Computed values

When NbMoTi6 [P4/mmm] is calculated with DFT (PBEsol), the min. optical phonon freq. at Γ (imag. as negative) is -48.15 cm-1. When CuRbS3Sc [Cmcm] is calculated with DFT (r2SCAN), the Bader partial charge averaged over Rb sites is 0.83 e, the Bader partial charge averaged over Cu sites is 0.58 e, the Bader partial charge averaged over Sc sites is 1.86 e and the Bader partial charge averaged over S sites is -1.09 e. When BeN4WZn2 [Pmn2_1] is calculated with DFT (r2SCAN), the 3d orbital population per Zn atom (occupied states) is 9.9, the occupied Zn 3d band centre relative to the VBM is -5.46 eV, the 5d orbital population per W atom (occupied states) is 3.5, the occupied W 5d band centre relative to the VBM is -3.85 eV, the 2p orbital population per N atom (occupied states) is 4.4 and the occupied N 2p band centre relative to the VBM is -2.82 eV. We ran DFT (r2SCAN) on a magnesium dopant on a gallium site complexed with a silicon dopant on a gallium site (MgGa–SiGa) in beta-gallium sesquioxide and found that its binding energy Eb (positive = bound) for Mg_Ga× + Si_Ga• ⇌ (Mg_Ga-Si_Ga)• is 0.19 eV and its binding energy Eb (positive = bound) for Mg_Ga′ + Si_Ga• ⇌ (Mg_Ga-Si_Ga)× is 0.50 eV. We ran r²SCAN+rVV10 on C14H18Cl4MoN2 [C2/m] and found that its shear modulus μ is 6.6 GPa, its E is 17.1 GPa, its Poisson's ratio (μ) is 0.29, its crystallographic density Dx is 1.84 g/cm³, its bulk modulus under hydrostatic loading is 12.9 GPa and its A^U is 1.8. When F6NaPdTl [P4_2nm] is calculated with DFT (r2SCAN), the energy separation to the next valence band of the same spin is 0.00 eV. We ran hybrid DFT (HSE06) on a boron dopant on a carbon site (BC) in Al4C4Si [P6_3mc] (2b position, fractional coordinates 1/3, 2/3, 0.21) (remark: further charges may be stable) and found that its acceptor ionization energy (0/−) is 0.32 eV and its charge-state transition level (0/−) under the CBM is 1.61 eV. We ran DFT (r2SCAN) on a (113)-oriented surface of Co3Ni8 [C2/m] and found that its non-dissociative H2S adsorption energy with the r2SCAN functional is -0.70 eV. When MgLaPt2Al2 [P-3m1] is calculated with mBEEF, the E_f is -1.09 eV atom⁻¹. When AgCs2F12Fe3 [P-1] is calculated with r²SCAN+U, the conduction-band effective mass is 9.30 mₑ. We ran DFT (r2SCAN) on La3N6Nb2 [I4/mmm] and found that its orbital-resolved DOS at EF for La 5d (eV⁻¹ per La atom) is 0.20, its orbital-resolved DOS at EF for La 4f (eV⁻¹ per La atom) is 0.065, its orbital-resolved DOS at EF for Nb 4d (eV⁻¹ per Nb atom) is 0.38 and its orbital-resolved DOS at EF for N 2p (eV⁻¹ per N atom) is 0.043. We ran r²SCAN+rVV10 and r²SCAN on ordered CdTe0.5S0.5 [P3m1] and found that its average energy of the polar longitudinal-optic modes is 28 meV.